First-principles data

Compound, Theory, Remark, Work function Φ of the detached electrode [eV], Work per unit area to separate the interface without relaxation [J m⁻²]
Os/a-Al2O3 gate stack, r²SCAN, a learned potential made the glass, 4.915, 1.654